DFT results

Formula & Space group & Theory & Result \\
\hline
lead gallium telluride PbGa$_{2}$Te$_{4}$ & I-4m2 & GGA-PBEsol & cell volume 430.8 Å³; number of atoms in the cell 14 \\
Mg$_{3}$In$_{2}$Pb$_{3}$ intermetallic & Immm & GGA-PBEsol & cell volume 405.8 Å³; number of atoms in the cell 16; volume per atom 25.36 Å³ \\